Calculated properties

Q: What does PET-OMat-S (machine-learned potential) give for MnGaSi in I4/mmm?
A: The unit cell volume (12 atoms) is 163.7 Å³.

Q: What does DFT-PBEsol give for Sc2YN3 in P21/m?
A: The unit cell volume (12 atoms) is 146.4 Å³ and the volume per atom is 12.20 Å³.

Task: estimate the CHGNet 0.3.0 (machine-learned potential) result for cotunnite-type CaH2 in Pnma.
Answer: unit cell volume 142.0 Å³, number of formula units Z 4 and volume per atom 11.83 Å³

Q: What does DFT-r2SCAN give for petedunnite (ZnCaSi2O6) in C2/c?
A: The unit cell volume (40 atoms) is 444.0 Å³.